crystal	space group	method	remark	result
Zn<sub>7</sub>S<sub>2</sub>Se<sub>5</sub>	R3m	MACE-MPA-0 (machine-learned potential)	-	cell volume (hexagonal axes, Z = 3) 954.4 Å³
UCr<sub>4</sub>C<sub>4</sub>	I4/m	PBEsol	-	cell volume (18 atoms) 183.7 Å³
LiAg<sub>3</sub>HfTe<sub>4</sub>	P-43m	HSE06	-	cell volume (9 atoms) 277.1 Å³
CrNi<sub>5</sub>	P4/mmm	MACE-MPA-0 (machine-learned potential)	-	cell volume (6 atoms) 65.79 Å³
SiNH<sub>2</sub>Cl<sub>6</sub>	P1	r2SCAN+D4	-	cell volume 469.4 Å³; number of formula units Z 2
boron subphosphide	R-3m	PET-MAD-S 1.6+D3(BJ) (machine-learned potential)	-	cell volume (hexagonal axes) 362.0 Å³; number of atoms in the cell 42; volume per atom 8.620 Å³
BaSc<sub>2</sub>Si<sub>2</sub>	P4mm	PBE	-	cell volume 168.4 Å³; number of atoms in the cell 5; volume per atom 33.68 Å³
Hg<sub>2</sub>Cd<sub>2</sub>Se<sub>2</sub>TeS	P1	r2SCAN	-	cell volume (8 atoms) 237.7 Å³
Hf<sub>2</sub>TaZr<sub>3</sub>GaBi<sub>2</sub>	Amm2	MACE-MPA-0 (machine-learned potential)	-	cell volume (18 atoms) 392.4 Å³
WReC	P6<sub>3</sub>mc	r2SCAN	-	cell volume 71.82 Å³; number of atoms in the cell 6; volume per atom 11.97 Å³
FeCoAs	P-62m	rSCAN	doubtful	cell volume (9 atoms) 111.5 Å³
YRhPdZn	F-43m	r2SCAN	-	cell volume (Z = 4) 271.4 Å³
SrMn<sub>3</sub>O<sub>4</sub>	P-43m	HSE06	-	cell volume 118.6 Å³; number of atoms in the cell 8; volume per atom 14.83 Å³
SrIn<sub>2</sub>P<sub>2</sub>	P6<sub>3</sub>/mmc	MACE-MPA-0 (machine-learned potential)	-	cell volume 269.1 Å³; number of atoms in the cell 10
CdBeSe<sub>2</sub>	I-42d	r2SCAN+rVV10	-	cell volume 351.2 Å³; number of atoms in the cell 16
VMo<sub>4</sub>Ir<sub>5</sub>	P4/mmm	PET-OMAD-S (machine-learned potential)	-	cell volume 143.1 Å³; number of formula units Z 1
SrAg<sub>2</sub>Ga<sub>2</sub>	I4/mmm	r2SCAN	-	cell volume (10 atoms) 218.8 Å³
V<sub>2</sub>CN	P6<sub>3</sub>/mmc	r2SCAN	-	cell volume 70.64 Å³; number of atoms in the cell 8; volume per atom 8.830 Å³
Rb<sub>2</sub>Pu<sub>2</sub>O<sub>7</sub>	Imma	r2SCAN+U	-	cell volume 757.2 Å³; number of atoms in the cell 44
CsKSr<sub>2</sub>Cl<sub>6</sub>	Immm	r2SCAN	-	cell volume (40 atoms) 1370 Å³
AlInSe<sub>2</sub>	I4/mcm	PET-OMAD-S (machine-learned potential)	-	cell volume 382.9 Å³; number of formula units Z 4; volume per atom 23.93 Å³
MnFe<sub>2</sub>Ge<sub>3</sub>	Cmmm	r2SCAN	-	cell volume (12 atoms) 177.5 Å³
Ti<sub>5</sub>S<sub>2</sub>Se<sub>8</sub>	C2/m	r2SCAN+rVV10	-	cell volume 649.0 Å³; number of formula units Z 2; volume per atom 21.63 Å³
Sr<sub>8</sub>LuHf<sub>7</sub>N<sub>16</sub>	C2/m	r2SCANh	-	cell volume 920.3 Å³; number of formula units Z 2
α-PbF2	Pnma	HSE06	-	cell volume 199.3 Å³; number of atoms in the cell 12
Ca<sub>7</sub>Bi<sub>3</sub>N<sub>2</sub>	Cmmm	r2SCAN	-	cell volume (24 atoms) 601.0 Å³
HfTa5C5	C2/m	r2SCAN	-	cell volume 267.1 Å³; number of atoms in the cell 22
Ni3Si	P63/mmc	MACE-MPA-0 (machine-learned potential)	-	cell volume 86.33 Å³; number of atoms in the cell 8; volume per atom 10.79 Å³
Al<sub>4</sub>AsPSb<sub>2</sub>	Pm	PBE	-	cell volume 207.1 Å³; number of formula units Z 1
CoPdP	P4/nmm	HSE06	-	cell volume (Z = 2) 72.94 Å³; volume per atom 12.16 Å³
Sr<sub>5</sub>Pt<sub>2</sub>CuAgSb<sub>4</sub>Cl<sub>2</sub>	P2/m	r2SCAN+rVV10	-	cell volume (Z = 2) 813.6 Å³
Ag3TaSb2O9	P-3m1	PBE	-	cell volume 192.8 Å³; number of formula units Z 1